Calculated properties

At the r2SCAN+rVV10 level, V2AuTe6 [C2/m, #12] shows a states at the Fermi level per eV per atom of its element (Au 5d) of 0.074, a states at the Fermi level per eV per atom of its element (V 3d) of 0.83, a states at the Fermi level per eV per atom of its element (Te 5s) of 0.014 and a states at the Fermi level per eV per atom of its element (Te 5p) of 0.26.
According to r2SCAN, Ni9InGe2 [P4/mmm] has a states at the Fermi level per eV per atom of its element (Ni 3d) of 0.85, a states at the Fermi level per eV per atom of its element (In 5s) of 0.11, a states at the Fermi level per eV per atom of its element (In 5p) of 0.058, a states at the Fermi level per eV per atom of its element (Ge 4s) of 0.026 and a states at the Fermi level per eV per atom of its element (Ge 4p) of 0.090.
At the r2SCAN level, Co4Fe3 [Cm, #8] shows a states at the Fermi level per eV per atom of its element (Fe 3d) of 0.45 and a states at the Fermi level per eV per atom of its element (Co 3d) of 0.62.
According to r2SCAN, La2Ir4InAs3 [P-4m2] has a states at the Fermi level per eV per atom of its element (As 4p) of 0.28.
According to r2SCAN, AuRuNb2 [P4/mmm, #123] has a states at the Fermi level per eV per atom of its element (Nb 4d) of 0.84, a states at the Fermi level per eV per atom of its element (Ru 4d) of 0.61 and a states at the Fermi level per eV per atom of its element (Au 5d) of 0.10.
At the r2SCAN+rVV10 level, VNaTe2 [C2/m, #12] shows a states at the Fermi level per eV per atom of its element (V 3d) of 0.46, a states at the Fermi level per eV per atom of its element (Te 5s) of 0.001 and a states at the Fermi level per eV per atom of its element (Te 5p) of 0.26.
At the r2SCAN level, In2MgLa3 [P4/mmm, #123] shows a states at the Fermi level per eV per atom of its element (La 5d) of 0.93, a states at the Fermi level per eV per atom of its element (La 4f) of 0.094, a states at the Fermi level per eV per atom of its element (In 5s) of 0.037 and a states at the Fermi level per eV per atom of its element (In 5p) of 0.42.
According to r2SCAN, PtCo2 [I4/mmm, #139] has a states at the Fermi level per eV per atom of its element (Co 3d) of 0.81 and a states at the Fermi level per eV per atom of its element (Pt 5d) of 0.38.
At the r2SCAN level, Rh3Ce2Si5 [Ibam, #72] shows a states at the Fermi level per eV per atom of its element (Ce 5d) of 0.33, a states at the Fermi level per eV per atom of its element (Ce 4f) of 1.62, a states at the Fermi level per eV per atom of its element (Rh 4d) of 0.36 and a states at the Fermi level per eV per atom of its element (Si 3p) of 0.20.
At the r2SCAN level, Mn4Ni15Zn [P4/mmm] shows a states at the Fermi level per eV per atom of its element (Mn 3d) of 0.22, a states at the Fermi level per eV per atom of its element (Ni 3d) of 0.48 and a states at the Fermi level per eV per atom of its element (Zn 3d) of 0.024.
At the r2SCAN level, Au5AgPd4 [P4/mmm, #123] shows a states at the Fermi level per eV per atom of its element (Pd 4d) of 0.40, a states at the Fermi level per eV per atom of its element (Ag 4d) of 0.036 and a states at the Fermi level per eV per atom of its element (Au 5d) of 0.15.
According to r2SCAN+rVV10, NiVTe2 [Pmna] has a states at the Fermi level per eV per atom of its element (Ni 3d) of 0.22, a states at the Fermi level per eV per atom of its element (V 3d) of 0.34, a states at the Fermi level per eV per atom of its element (Te 5s) of 0.004 and a states at the Fermi level per eV per atom of its element (Te 5p) of 0.11.
According to r2SCAN, AlPtO2 [P63/mmc, #194] has a states at the Fermi level per eV per atom of its element (Pt 5d) of 0.42, a states at the Fermi level per eV per atom of its element (Al 3p) of 0.002 and a states at the Fermi level per eV per atom of its element (O 2p) of 0.008.
According to r2SCAN, Y7Ni2Se2 [Imm2] has a states at the Fermi level per eV per atom of its element (Y 4d) of 0.77, a states at the Fermi level per eV per atom of its element (Ni 3d) of 0.29 and a states at the Fermi level per eV per atom of its element (Se 4p) of 0.049.
At the r2SCAN level, Bi2InAu9 [P-1, #2] shows a states at the Fermi level per eV per atom of its element (Au 5d) of 0.087, a states at the Fermi level per eV per atom of its element (In 5s) of 0.12, a states at the Fermi level per eV per atom of its element (In 5p) of 0.41, a states at the Fermi level per eV per atom of its element (Bi 6s) of 0.028 and a states at the Fermi level per eV per atom of its element (Bi 6p) of 0.51.
At the r2SCAN level, AuRuTa [I4mm, #107] shows a states at the Fermi level per eV per atom of its element (Ta 5d) of 0.032, a states at the Fermi level per eV per atom of its element (Ru 4d) of 0.19 and a states at the Fermi level per eV per atom of its element (Au 5d) of 0.003.
At the r2SCAN level, MgAg5Ga6 [C2/m] shows a states at the Fermi level per eV per atom of its element (Ag 4d) of 0.058, a states at the Fermi level per eV per atom of its element (Ga 4s) of 0.090 and a states at the Fermi level per eV per atom of its element (Ga 4p) of 0.35.
According to r2SCAN+U, Sr2NiFeO6 [Fm-3m] has a states at the Fermi level per eV per atom of its element (Sr 4d) of 0.020, a states at the Fermi level per eV per atom of its element (Ni 3d) of 0.14, a states at the Fermi level per eV per atom of its element (Fe 3d) of 0.067 and a states at the Fermi level per eV per atom of its element (O 2p) of 0.53.
According to r2SCAN, MnCu2S3 [Fdd2, #43] has a states at the Fermi level per eV per atom of its element (Cu 3d) of 0.43, a states at the Fermi level per eV per atom of its element (Mn 3d) of 0.36 and a states at the Fermi level per eV per atom of its element (S 3p) of 0.47.
According to r2SCAN, InFe4Ta [F-43m, #216] has a states at the Fermi level per eV per atom of its element (Ta 5d) of 0.41, a states at the Fermi level per eV per atom of its element (Fe 3d) of 0.32, a states at the Fermi level per eV per atom of its element (In 5s) of 0.027 and a states at the Fermi level per eV per atom of its element (In 5p) of 0.24.
According to r2SCAN+rVV10, TaV3Se8 [R-3m] has a states at the Fermi level per eV per atom of its element (Ta 5d) of 0.16, a states at the Fermi level per eV per atom of its element (V 3d) of 0.93 and a states at the Fermi level per eV per atom of its element (Se 4p) of 0.18.
According to r2SCAN, RhYSi3 [Cmmm, #65] has a states at the Fermi level per eV per atom of its element (Y 4d) of 0.65, a states at the Fermi level per eV per atom of its element (Rh 4d) of 0.46 and a states at the Fermi level per eV per atom of its element (Si 3p) of 0.28.
At the r2SCAN level, Y4RuCd [F-43m] shows a states at the Fermi level per eV per atom of its element (Y 4d) of 0.98, a states at the Fermi level per eV per atom of its element (Ru 4d) of 0.36 and a states at the Fermi level per eV per atom of its element (Cd 4d) of 0.013.
At the r2SCAN level, V2TaN [C2/m, #12] shows a states at the Fermi level per eV per atom of its element (Ta 5d) of 0.37, a states at the Fermi level per eV per atom of its element (V 3d) of 0.76 and a states at the Fermi level per eV per atom of its element (N 2p) of 0.076.